First-principles data

## monoclinic Ba2P7Br in P21/m, monoclinic, (010) slab, terminated by half a plane of P over P, Ba2P3Br, P, 2 P and P
r2SCAN+rVV10 results
isotropic part of the surface stress tensor (positive for tension): 0.1 N/m

## hexagonal SnGaSr in P63/mmc, hexagonal, (10-10) slab, terminated by 0.5 Sr (out of 2 Sr) over Ga (out of GaSn), Sn (out of GaSn), 1.5 Sr (out of 2 Sr) and GaSn
DFT (r2SCAN) results
isotropic part of the surface stress tensor (positive for tension): 0.9 N/m

## LaPdSb2 in P4/nmm, (100) surface, ending in LaPdSb2 over LaPdSb2
r2SCAN+rVV10 results
isotropic part of the surface stress tensor (positive for tension): 0.6 N/m

## orthorhombic FeMnSc in Imma, orthorhombic, (001) slab, terminated by half a plane of Mn over Sc
DFT (r2SCAN) results
isotropic part of the surface stress tensor (positive for tension): 2.1 N/m